According to r2SCAN-L, VCo₂Pt (space group P4/mmm) (remark: doubtful) has a total spin moment of 0.88 μB per formula unit.
According to r2SCAN+rVV10, LiAg₂AuTe₂ (space group I4₁22) has a magnetic moment of 0.00 μB/formula unit.